First-principles data

Formula; Space group; Case; Theory; Remark; Result
Cs₃ZnSn₄; Pmmn; -; r2SCAN; -; ρλ figure of merit along the worst transport axis 515 ×10⁻¹⁶ Ω m²
AuReO₄; Cmcm; -; r2SCAN; -; volume 16.9 Å³/atom
Al₀.₅N₀.₅ glass; -; Vac_N; HSE06; "this method missed its lab check in oxides; a learned potential made the glass"; "standard deviation of the site distribution of vertical levels for the +3 to +2 transition, referenced to the valence band top 0.54 eV; standard deviation of the site distribution of vertical levels for the +2 to +1 transition, referenced to the valence band top 0.51 eV; standard deviation of the site distribution of vertical levels for the 0 to +1 transition, referenced to the valence band top 0.44 eV"
InO; I4/mmm; In vacancy; HSE06; further charges may be stable; "transition level (+/-) above Ev 0.87 eV; transition level (+/-) below Ec 0.77 eV; double acceptor level (-/2-) above Ev 1.50 eV; double acceptor level (-/2-) below Ec 0.13 eV"